First-principles data

Calculations on Ta2NbW3 (R-3m) with PBEsol+DMFT yield a Sommerfeld coefficient of 7.590 mJ/(mol K²).
Calculations on Ba2ZrNbO6 (P4/mmm) (1 + 1 superlattice) with PBEsol+DMFT yield a Sommerfeld coefficient of 11.22 mJ/(mol K²).
With PBEsol+DMFT, we obtain for CrIr₃ (Pm3̄m, No. 221) (ε_biax = +1.5% in the (110) plane) a Sommerfeld coefficient of 19.500 mJ/(mol K²).
With PBEsol+DMFT, we obtain for TiCoGe (P-62m) (-3.6% uniaxial strain along [11-20], other dimensions held) a Sommerfeld coefficient of 7.848 mJ/(mol K²).
Calculations on CrBO₄ (I4̄, No. 82) with PBEsol+DMFT yield a Sommerfeld coefficient of 46.614 mJ/(mol K²).
With PBEsol+DMFT, we obtain for MgV₄InN₂ (P6̄m2, No. 187) a Sommerfeld coefficient of 20.032 mJ/(mol K²).
Calculations on FeIr₂ (C2/m, No. 12) with PBEsol+DMFT (remark: not the ground state) yield a Sommerfeld coefficient of 25.383 mJ/(mol K²).
Calculations on RhSn (Pnma, No. 62) (ε_biax = -1.2% in the (100) plane) with PBEsol+DMFT yield a Sommerfeld coefficient of 1.818 mJ/(mol K²).